- Y2Pt6Si [R-3m]: PET-OMAD-S (machine-learned potential) volume of the conventional unit cell (hexagonal axes, Z = 3) 465.4 Å³